First-principles data

crystal; space group; functional; volume of the unit cell (Z = 1) [Å³]
triclinic Bi6Sn4AuAg; P1; r2SCAN; 448.1